DFT results

According to PET-OMAD-S (machine-learned potential), RuCoAl2 (P21) has a unit cell volume (8 atoms) of 102.0 Å³ and a volume per atom of 12.75 Å³.

According to HSE06, strontianite (SrCO3) (Pnma) has a unit cell volume (20 atoms) of 262.2 Å³ and a volume per atom of 13.11 Å³.

At the rev-vdW-DF2 level, Pd2PtAg (R-3m) shows a unit cell volume (hexagonal axes) of 186.4 Å³ and a number of formula units Z of 3.

According to PBEsol, delafossite CuGaO2 has a unit cell volume (hexagonal axes, Z = 3) of 130.7 Å³ and a volume per atom of 10.90 Å³.

At the r2SCAN+rVV10 level, BaAg2GeSe2S2 (C2) shows a unit cell volume (Z = 2) of 395.8 Å³.

At the r2SCAN level, Cs2Al2Sb2O7 (P-3m1) shows a unit cell volume (Z = 1) of 254.4 Å³.

According to r2SCAN, CuCrTe2 (Fd-3m) has a unit cell volume of 1400 Å³ and a number of atoms in the cell of 64.

According to PBEsol, rhombohedral BiFeO3 has a unit cell volume (hexagonal axes, 30 atoms) of 363.3 Å³ and a volume per atom of 12.11 Å³.

At the r2SCAN level, Au3Pd2In (P-6m2) shows a unit cell volume (Z = 1) of 103.6 Å³.

According to PBEsol, skutterudite RhAs3 has a unit cell volume (Z = 8) of 604.5 Å³.

According to PBEsol, ordered NbCoGe0.5Si0.5 (Pmc21) has a unit cell volume of 160.5 Å³ and a number of atoms in the cell of 12.

According to r2SCAN, Gd2Pd2Pb (P4/mbm) has a unit cell volume (Z = 2) of 228.8 Å³ and a volume per atom of 22.88 Å³.

At the r2SCAN level, W2Re (P-3m1) shows a unit cell volume of 46.59 Å³, a number of formula units Z of 1 and a volume per atom of 15.53 Å³.

According to rev-vdW-DF2, TiCu4Te2 (R-3m) has a unit cell volume (hexagonal axes) of 387.9 Å³ and a number of atoms in the cell of 21.

At the PET-OMAD-S (machine-learned potential) level, MgHgSe2 (R3m) shows a unit cell volume (hexagonal axes) of 329.3 Å³ and a number of formula units Z of 3.

At the PBEsol level, ZnCd3SeTe3 (R3m) shows a unit cell volume (hexagonal axes) of 746.7 Å³ and a number of formula units Z of 3.